formula  symmetry  system  method  ordering energy by a learned potential, in cells that it relaxed and DFT didn't [meV per atom]
Ti-Nb-V-Zn compound Ti2Nb2V3Zn5  No. 187  pair: V Zn  a learned potential, in random cells that it relaxed and DFT didn't  64